DFT results

Os(0001) on Zr-ended SrZrO3(010) (orthorhombic perovskite structure) by r²SCAN+rVV10 -> equilibrium interfacial distance d_0 2.15 Å
N-ended tungsten carbide-structured TaN(10−12)–Rh(111) interface by r²SCAN+rVV10 -> equilibrium interfacial distance d_0 1.67 Å
YAlO3(001)–Al(001) interface by r²SCAN+rVV10 -> equilibrium interfacial distance d_0 1.87 Å
β-gallia-structured Ga2O3(010)–NiAl(110) interface by r²SCAN+rVV10 -> equilibrium interfacial distance d_0 1.97 Å
YF3(010)–CuPd(110) interface by r²SCAN+rVV10 -> equilibrium interfacial distance d_0 2.41 Å
Co(0001) on RuO2(110) (rutile structure) by r²SCAN+rVV10 -> equilibrium interfacial distance d_0 1.24 Å
rutile-structured GeO2(110)–CuAu(101) interface by r²SCAN+rVV10 -> equilibrium interfacial distance d_0 2.01 Å
CaSnO3(001)–Sb(0001) interface by r²SCAN+rVV10 -> equilibrium interfacial distance d_0 2.09 Å